Q: What does r2SCAN+rVV10 give for hexagonal LiPd(0001) on trigonal GaPO₄(101̄0), coincidence cell 3 (remark: this method failed a lab check: work of separation)?
A: The work of separation (WoS) is 1.88 J m⁻².

Q: What does r2SCAN+rVV10 give for trigonal SnS₂(0001) on hexagonal WS₂(0001)?
A: The work of separation (WoS) is 0.267 J m⁻², the closest atomic contact across the interface is 3.45 Å and the interface dipole is 0.0287 eV.

Task: estimate the r2SCAN+rVV10 result for a film of Pb(001) on Nb₂O₅(110) (B-type pentoxide type) (remark: this method failed a lab check: a work of adhesion's change between two substrates).
Answer: interfacial cleavage energy 0.50 J m⁻², work of adhesion (lesser of the work of separation and twice the metal surface energy) 0.50 J m⁻² and Young's contact angle 85 °

Q: What does r2SCAN+rVV10 give for orthorhombic Si₂N₂O(110) on cubic BeS(110)?
A: The work of separation (WoS) is 1.59 J m⁻², the closest atomic contact across the interface is 1.62 Å and the interface dipole is 0.34 eV.

Task: estimate the r2SCAN+rVV10 result for orthorhombic AlInN₂(110) [wurtzite (10-10)] on monoclinic HfO₂(101̄).
Answer: work of separation (WoS) 2.43 J m⁻², closest atomic contact across the interface 1.81 Å and interface dipole -0.500 eV

Task: estimate the r2SCAN+rVV10 result for orthorhombic SrSn(010) on fcc Ni(111).
Answer: work of separation (WoS) 1.77 J m⁻², closest atomic contact across the interface 2.60 Å and contact potential difference Φ(SrSn) − Φ(Ni) -2.88 eV

Q: What does r2SCAN+rVV10 give for tetragonal PbTiO₃(100) on zircon-type ZrSiO₄(100)?
A: The work of separation (WoS) is 1.29 J m⁻², the closest atomic contact across the interface is 1.90 Å and the interface dipole is -1.45 eV.

Task: estimate the r2SCAN+rVV10 result for hexagonal Mg(101̄1) on hexagonal Pt₂Ge(101̄1), coincidence cell 2.
Answer: work of separation (WoS) 3.21 J m⁻², closest atomic contact across the interface 2.54 Å and contact potential difference Φ(Mg) − Φ(Pt₂Ge) -1.26 eV

Q: What does r2SCAN+rVV10 give for cubic Mo₃Ga(110) on orthorhombic perovskite BaTiO₃(010) (remark: this method failed a lab check: work of separation)?
A: The work of separation (WoS) is 2.00 J m⁻².

Q: What does r2SCAN+rVV10 give for trigonal MgBe₂N₂(0001) on hexagonal ZnO(112̄0)?
A: The work of separation (WoS) is 1.72 J m⁻², the closest atomic contact across the interface is 1.65 Å and the interface dipole is -0.43 eV.

Q: What does r2SCAN+rVV10 give for body-centered cubic Mo(110) on monoclinic Li₃TaO₄(001) (remark: this method failed a lab check: work of separation)?
A: The work of separation (WoS) is 1.41 J m⁻².

Q: What does r2SCAN+rVV10 give for antiferroelectric PbZrO₃(100) on orthorhombic SrZrO₃(001), coincidence cell 3?
A: The work of separation (WoS) is 0.970 J m⁻², the closest atomic contact across the interface is 2.06 Å and the interface dipole is 0.230 eV.

Task: estimate the r2SCAN+rVV10 result for cubic NaBr(110) on tetragonal Bi₂O₂Se(103).
Answer: work of separation (WoS) 0.41 J m⁻², closest atomic contact across the interface 2.33 Å and interface dipole 0.22 eV

Q: What does r2SCAN+rVV10 give for cubic YNiBi(100) on cubic PbS(100)?
A: The work of separation (WoS) is 1.12 J m⁻² and the closest atomic contact across the interface is 2.28 Å.

Task: estimate the r2SCAN+rVV10 result for a film of Bi(0001) on ZrN(110) (rock salt type).
Answer: interfacial cleavage energy 1.24 J m⁻², work of adhesion (lesser of the work of separation and twice the metal surface energy) 0.62 J m⁻², Young's contact angle 0 ° and equilibrium interface separation d_eq 2.62 Å

Task: estimate the r2SCAN+rVV10 result for cubic LuS(100) on cubic CdF₂(111) (remark: this method failed a lab check: work of separation).
Answer: work of separation (WoS) 1.73 J m⁻²